Simulation summary

- monoclinic ILaN2Zr (space group P2_1/m), under an applied pressure of 2 GPa: HSE06 hybrid DFT lowest optical phonon at the zone centre (negative if imaginary) 52.38 cm⁻¹
- monoclinic Co2Fe2Ni3 (space group Cm): EAM (force field) lowest optical phonon at the zone centre (negative if imaginary) 131.7 cm⁻¹
- tetragonal HgW8 (space group I4/mmm): CHGNet 0.3.0 (machine-learned potential) lowest optical phonon at the zone centre (negative if imaginary) 48.16 cm⁻¹
- cubic AuCu4Rh (space group F-43m): PET-MAD-S 1.6 (machine-learned potential) lowest optical phonon at the zone centre (negative if imaginary) 47.20 cm⁻¹